Computed values

Task: estimate the r2SCAN result for Rh3 Ru3 Ta2 (No. 47).
Answer: volume of the unit cell (Z = 1) 115.6 Å³

Q: What does vdW-DF-cx give for chalcopyrite-type zinc tin phosphide?
A: The unit cell volume (16 atoms) is 359.5 Å³.

Q: What does CHGNet 0.3.0 (machine-learned potential) give for HfTiO4 (P4/mmm)?
A: The conventional cell volume is 61.09 Å³ and the number of atoms in the cell is 6.

Task: estimate the SevenNet-l3i5 (machine-learned potential) result for Cd2 Se1 Te1 (No. 59).
Answer: cell volume 211.2 Å³ and number of formula units Z 2

Q: What does PET-MAD-S 1.6 (machine-learned potential) give for InAuSb2 (P-4m2) (remark: doubtful: it relaxed to a cell whose proportions differ from the given one's by over 8%)?
A: The volume of the conventional unit cell is 127.1 Å³ and the number of atoms in the cell is 4.

Task: estimate the PBE result for As1 In4 N3 (No. 215).
Answer: volume of the conventional unit cell (8 atoms) 151.8 Å³ and volume per atom 18.98 Å³

Q: What does SevenNet-l3i5 (machine-learned potential) give for As2 Fe8 P1 Sb1 (No. 44)?
A: The cell volume V is 313.5 Å³ and the number of formula units Z is 2.

Q: What does HSE06 give for Bi2 Mg1 O6 (No. 162)?
A: The unit cell volume (9 atoms) is 115.4 Å³ and the volume per atom is 12.82 Å³.

Q: What does r2SCAN give for mercury indium sulfide (No. 227)?
A: The conventional cell volume is 1310 Å³ and the number of atoms in the cell is 56.

Task: estimate the r²SCAN+rVV10 result for Cs1 Cu1 Se4 W1 (No. 85).
Answer: volume of the unit cell (Z = 2) 403.6 Å³ and volume per atom 28.83 Å³

Q: What does PBEsol give for Al1 Cu1 Ni6 (No. 123)?
A: The volume of the unit cell is 85.97 Å³ and the number of formula units Z is 1.

Task: estimate the r2SCAN result for Cu2In4SbPTe4 (C222).
Answer: unit cell volume 727.0 Å³ and number of atoms in the cell 24

Q: What does HSE06 give for Hg2 Mg2 S3 Te1 (No. 160)?
A: The unit-cell volume (hexagonal axes, 24 atoms) is 643.9 Å³.

Task: estimate the HSE06 result for As4 Ge1 Hg2 Si1 (No. 82).
Answer: volume of the unit cell 395.0 Å³, number of formula units Z 2 and volume per atom 24.69 Å³

Task: estimate the r²SCAN+rVV10 result for Ag2 Se1 Sn1 Te2 (No. 36).
Answer: unit cell volume (Z = 4) 743.5 Å³ and volume per atom 30.98 Å³

Task: estimate the r2SCAN result for As1 C2 Cl1 Co4 (No. 187).
Answer: conventional cell volume 86.19 Å³ and number of atoms in the cell 8

Q: What does r²SCAN+U give for B1 Mn1 O5 Sr2 (No. 46)?
A: The cell volume is 433.1 Å³ and the number of atoms in the cell is 36.

Task: estimate the PBEsol result for rocksalt strontium sulfide.
Answer: unit cell volume 212.6 Å³ and number of atoms in the cell 8

Q: What does PBEsol give for B2 In1 P3 (No. 44)?
A: The unit-cell volume (12 atoms) is 181.3 Å³ and the volume per atom is 15.11 Å³.

Task: estimate the PBEsol result for Al3Ga4N4As3 (Imm2).
Answer: unit cell volume 430.1 Å³ and number of atoms in the cell 28

Task: estimate the r2SCAN result for RbPtO6I (P-31m).
Answer: conventional cell volume 315.4 Å³ and number of formula units Z 2

Q: What does r2SCAN give for SrHgO2 (R-3)?
A: The conventional cell volume (hexagonal axes, 36 atoms) is 671.8 Å³.

Q: What does PBE give for Cd1 Pb1 Se1 Te1 (No. 8)?
A: The volume of the conventional unit cell (8 atoms) is 234.0 Å³.

Q: What does SevenNet-l3i5 (machine-learned potential) give for Al2 O6 Pb1 Zr1 (No. 44)?
A: The volume of the conventional unit cell (Z = 2) is 217.0 Å³.